{"compound": "Be2PN3", "space_group": "Cmc2_1", "method": "r²SCAN", "theoretical VBM–CBM gap [eV]": 5.53}
{"compound": "Al4NAs2P", "space_group": "I-4", "method": "vdW-DF3-opt2", "ΔEf [eV atom⁻¹]": -0.68}
{"compound": "La3Ru4Si12", "space_group": "Cmce", "method": "r²SCAN", "ρλ figure of merit along the worst transport axis [×10⁻¹⁶ Ω m²]": 59.3}
{"compound": "Sc3SiSe2", "space_group": "C2/m", "method": "r²SCAN", "average volume per atom [Å³/atom]": 20.6}
{"compound": "La3Pd3Cu", "space_group": "C2/m", "method": "r²SCAN", "electric field gradient Vzz at Cu [×10²¹ V/m²]": 6.51, "electric field gradient asymmetry η at the copper nucleus": 0.35, "Cu quadrupolar coupling magnitude [MHz]": 34.6, "highest-frequency Cu NQR line [MHz]": 17.7}
{"compound": "Nd5GaTe4", "space_group": "I4/m", "method": "r²SCAN+rVV10", "crystal density [g/cc]": 6.92, "energy relative to the most stable decomposition products [meV/atom]": 4, "DOS at EF [per eV per atom]": 0.38}
{"compound": "Cs3Ag2Br2Cl3", "space_group": "I4/mmm", "method": "r²SCAN+rVV10", "effective mass of electrons in the (001) plane [mₑ]": 0.29, "me*[001] [mₑ]": 0.62}
{"compound": "SrZrO3/PbHfO3 heterojunction, coherently strained to (001)-oriented KTaO3", "method": "a dielectric-dependent hybrid + SOC", "VBO (SrZrO3 − PbHfO3) [eV]": -1.28, "theoretical bandgap of SrZrO3 [eV]": 5.90, "theoretical bandgap of PbHfO3 [eV]": 3.05}